Crystal & Symmetry & Theory & Result \\
\hline
Hf3Si2 & P4/mbm & DFT (r2SCAN) & conventional cell volume (10 atoms) 179.3 Å³ \\
tetragonal ZrTa$_2$Fe$_3$ & P4/mmm & DFT (r2SCAN) & conventional cell volume 89.94 Å³; number of atoms in the cell 6 \\